Computed values

| Formula | Symmetry | Case | Method | Remark | Result |
|---|---|---|---|---|---|
| ScNi5Al4 | P4/mmm | - | DFT (r2SCAN) | - | V/N 12.5 Å^3/atom |
| Ba2LaIrO6 | P42/m | - | DFT (r2SCAN) | - | average volume of barium atoms by Bader partitioning 23.7 Å^3; average volume of lanthanum atoms by Bader partitioning 17.3 Å^3; average volume of iridium atoms by Bader partitioning 11.1 Å^3; average volume of oxygen atoms by Bader partitioning 13.6 Å^3 |
| scheelite-type LuVO4 | I41/a | Sr substituting for Lu, 1 in 4 | DFT (r2SCAN) | - | lattice parameter a 5.025 angstrom; c lattice constant 11.25 angstrom; mean dopant-site bond length (CN = 8) 2.497 angstrom; per-atom volume change ΔV/V0 4.679 % |
| Ba2MgBi2 | Cmc2_1 | - | r²SCAN+SOC | The undoped crystal's own electrons and holes change the coefficient by 10 μV/K or more up to 10¹⁸ per cm³ at 600 K and up to 10¹⁹ at 900 K, and the second set's often at heavier doping and lower temperature too. Those values hang on the gap, and on giving electrons and holes the same relaxation time. r2SCAN usually makes a gap too narrow. HSE06 gives these bands a gap of 0.47 eV | intrinsic electrical conductivity divided by the relaxation time at room temperature 0.00011 ×10¹⁸ per Ω m s; intrinsic electrical conductivity divided by the relaxation time at 600 K 0.033 ×10¹⁸ per Ω m s; intrinsic electrical conductivity divided by the relaxation time at 900 K 0.29 ×10¹⁸ per Ω m s |
| Ni2CuAuN | P4/mmm | - | DFT (r2SCAN) | - | average volume of nickel atoms by Bader partitioning 9.8 Å^3; average volume of copper atoms by Bader partitioning 9.5 Å^3; average volume of gold atoms by Bader partitioning 18.8 Å^3; average volume of nitrogen atoms by Bader partitioning 8.1 Å^3 |
| Zr6Zn23As | Fm-3m | - | DFT (r2SCAN) | - | free-carrier plasma frequency 2.30 eV; rms Fermi velocity ⟨v_F²⟩^(1/2) 2.74 ×10⁵ m/s; ρ0λ product 27.1 ×10⁻¹⁶ Ω m² |
| Ti5Pt | Cmmm | - | DFT (r2SCAN) | - | lowest Γ-point phonon frequency excluding acoustic modes (imaginary reported as negative) 88.88 cm-1 |
| Te(10-10)/Ar(100) stack | - | - | r²SCAN+rVV10 | - | interface separation energy 0.119 J/m^2; shortest interatomic distance across the interface 3.91 angstrom; interfacial dipole 0.0525 eV |
| HfNbS4 | P-3m1 | - | r²SCAN+rVV10 | - | V/N 20.9 Å^3/atom |
| vacancy-ordered double perovskite cesium titanium(IV) chloride | - | n-type carriers | r²SCAN+SOC | - | Seebeck coefficient (1e+18 cm⁻³ doping, 300 K) -737 μV K⁻¹; Seebeck coefficient (1e+19 cm⁻³ doping, 300 K) -539 μV K⁻¹; Seebeck coefficient (1e+20 cm⁻³ doping, 300 K) -341 μV K⁻¹; Seebeck coefficient (1e+21 cm⁻³ doping, 300 K) -148 μV K⁻¹ |
| Y4Fe2InGe4 | C2/m | - | DFT (r2SCAN) | - | normalized volume derivative of the magnetic moment, (V/M)(dM/dV) 0.61; hydrostatic bulk modulus 85.5 GPa |
| uranyl difluoride | R-3m | hole carriers | r²SCAN+SOC | - | peak τ-scaled power factor σS²/τ at room temperature 7.6 ×10¹⁰ W/(m K² s); peak τ-scaled power factor σS²/τ at 600 K 18 ×10¹⁰ W/(m K² s); peak τ-scaled power factor σS²/τ at 900 K 23 ×10¹⁰ W/(m K² s) |
| ErAs on a 6H-SiC(000-1) substrate | - | - | r²SCAN with HSE06 band edges | this method failed its lab check; 4f levels left out | ΦBn 2.67 eV; ΦBp 0.24 eV |
| TlInGa2Cl8 | P-3 | - | r²SCAN+rVV10 | - | E above hull 28 meV atom⁻¹; crystal binding energy relative to isolated atoms 3.13 eV per atom; ρ 3.44 g cm⁻³; heat of formation with spin-orbit effects included -1.313 eV per atom |
| praseodymium pentaphosphide | P2_1/m | hole carriers | hybrid DFT (HSE06) | - | peak τ-scaled power factor σS²/τ at room temperature 5.7 ×10¹⁰ W/(m K² s); peak τ-scaled power factor σS²/τ at 600 K 18 ×10¹⁰ W/(m K² s); peak τ-scaled power factor σS²/τ at 900 K 31 ×10¹⁰ W/(m K² s) |
| ordered In0.5Ga0.5Se | P3m1 | - | r²SCAN+D3(BJ) | - | harmonic average of the effective mass of holes over crystal directions 0.248 m_e |
| CoCu | Pm-3m | - | DFT (r2SCAN) | - | net magnetization 0.88 Bohr magnetons per atom |
| MgHgSn2P4 | I-4 | - | r²SCAN+rVV10 | - | NN Sn–P separation 2.51 angstrom; NN Mg–P separation 2.53 angstrom; NN Hg–P separation 2.56 angstrom |
| ZnGaPS | R3m | - | DFT (r2SCAN) | - | ρ 4.11 g cm⁻³; energy above the convex hull of competing phases 25 meV atom⁻¹; crystal binding energy relative to isolated atoms 3.38 eV per atom |
| Mn2Ge | I4/mmm | - | DFT (r2SCAN) | metallic, and in good metals electrons carry most of the heat | Pugh ratio (K/G) 1.73; vl 4.71 km s⁻¹; vt 2.69 km s⁻¹; average elastic wave velocity vm 2.99 km s⁻¹; Debye temperature 362 K; minimal lattice thermal conductivity (k_min) 0.93 W/(m K) |
| La3Ga3Al2SnO14 | P321 | n-type carriers | HSE06+SOC | - | Seebeck coefficient (1e+18 cm⁻³ doping, 300 K) -383 μV K⁻¹; Seebeck coefficient (1e+19 cm⁻³ doping, 300 K) -195 μV K⁻¹; Seebeck coefficient (1e+20 cm⁻³ doping, 300 K) -62 μV K⁻¹ |
| Sr3Mg2Ag4 | C2/m | - | DFT (r2SCAN) | metallic, and in good metals electrons carry most of the heat | Pugh ratio (K/G) 2.45; vl 3.36 km s⁻¹; vt 1.72 km s⁻¹; average elastic wave velocity vm 1.93 km s⁻¹; Debye temperature 190 K; minimal lattice thermal conductivity (k_min) 0.41 W/(m K) |
| HfAg2Zn3 | P4/mmm | - | DFT (r2SCAN) | - | ε2^inter(0.5 eV) 81; ε2^inter(0.75 eV) 60; ε2^inter(1 eV) 58; ε2^inter(1.25 eV) 40; ε2^inter(1.5 eV) 24; ε2^inter(2 eV) 10 |
| Sc2AlN3 | P2/m | - | optPBE-vdW | - | V/N 10.7 Å^3/atom |
| AlP(110)/cubic CdSe(110) | - | - | r²SCAN+rVV10 with HSE06 band edges | - | ΔEv (AlP relative to CdSe) 0.10 eV; ΔEc (AlP relative to CdSe) 0.97 eV |
| Fe3Sb(PO4)6 | R3 | - | hybrid DFT (HSE06) | - | maximum absolute site-projected moment within Fe spheres 4.09 μB; maximum absolute site-projected moment within O spheres 0.31 μB |
| Rb3NaZn2H8 | P-3m1 | - | r²SCAN+SOC | - | spin-orbit-induced spin splitting in the valence band 0.00 meV; k-linear spin-splitting coefficient of the valence band 0.00 eV Å; conduction-electron spin splitting 0.00 meV; spin-splitting strength α in the conduction band 0.00 eV Å |
| BaSr2TeS2 | Cc | - | DFT (r2SCAN) | - | formation enthalpy -2.28 eV per atom |
| Y3Mg3CuZnAl | P-6 | - | DFT (r2SCAN) | - | NN Mg–Cu separation 2.75 angstrom; NN Mg–Al separation 2.92 angstrom; NN Mg–Zn separation 2.92 angstrom; NN Y–Zn separation 3.06 angstrom |
| Pt2Cm5O12 | C2/m | - | DFT (r2SCAN) | - | net magnetic moment 0.00 μB per formula unit |
| GeSbF5 | P1 | - | r²SCAN+rVV10 | - | elastic modulus c11 20.7 GPa; elastic modulus c12 14.1 GPa; elastic modulus c13 14.1 GPa; elastic modulus c22 42.0 GPa; elastic modulus c23 4.8 GPa; elastic modulus c33 25.1 GPa |
| CsNaRe2O8 | P-3m1 | - | DFT (r2SCAN) | - | magnitude of the Na quadrupole coupling constant 0.487 MHz; highest pure quadrupole resonance frequency of sodium 0.243 MHz; EFG Vzz (Re) 5.79 ×10²¹ V/m²; (Vxx − Vyy)/Vzz at the Re site 0.00; magnitude of the Re quadrupole coupling constant 272 MHz; highest pure quadrupole resonance frequency of rhenium 81.5 MHz |